## ZnHo2Sb4 (space group P-4m2)
r2SCAN+rVV10 results
modulus of rigidity (G): 34 GPa
modulus of elasticity: 88 GPa

## Mg4RbP3 (space group P4/mmm)
r2SCAN+rVV10 results
modulus of rigidity (G): 20 GPa
modulus of elasticity: 50 GPa

## C9H7AgN2 (space group P2_1)
r2SCAN+rVV10 results
modulus of rigidity (G): 6.0 GPa
modulus of elasticity: 15.6 GPa
negative ratio of transverse to axial strain: 0.29
volumetric mass density: 2.12 g/cm^3
K: 9.0 GPa
universal anisotropy factor A_U: 9.1

## SnAuAg2Se4 (space group I-42m)
r2SCAN+rVV10 results
modulus of rigidity (G): 9.6 GPa
modulus of elasticity: 27.2 GPa
negative ratio of transverse to axial strain: 0.42
volumetric mass density: 6.63 g/cm^3
K: 54.2 GPa
universal anisotropy factor A_U: 2.1

## SnCs4O4 (space group P2_1/c)
DFT-r2SCAN results
modulus of rigidity (G): 9 GPa
modulus of elasticity: 25 GPa

## Cd4ZnO5 (space group R3m)
DFT-r2SCAN results
modulus of rigidity (G): 17.2 GPa
modulus of elasticity: 49.1 GPa
negative ratio of transverse to axial strain: 0.43
volumetric mass density: 6.44 g/cm^3
K: 109 GPa
universal anisotropy factor A_U: 3.4

## MoK3O4 (space group P-1)
r2SCAN+U results
modulus of rigidity (G): 21 GPa
modulus of elasticity: 54 GPa

## Zr4Co3Ge (space group Pm)
DFT-r2SCAN results
modulus of rigidity (G): 47.0 GPa
modulus of elasticity: 125 GPa
negative ratio of transverse to axial strain: 0.33
volumetric mass density: 7.44 g/cm^3
K: 124 GPa
universal anisotropy factor A_U: 1.9